| compound | space group | method | remark | result |
|---|---|---|---|---|
| Th$_{2}$ReOs$_{7}$B$_{8}$ | No. 1 | r²SCAN | - | net magnetic moment 0.00 μB per formula unit |
| LiFeZnP$_{2}$ | No. 115 | r²SCAN | - | magnetic moment 0.00 μB per formula unit |
| FeRhSi | No. 189 | PBEsol | another spin order may be lower | net moment per formula unit 2.67 μB |
| La$_{3}$MnN$_{5}$ | No. 140 | r²SCAN | - | total magnetic moment 1.00 μB/formula unit |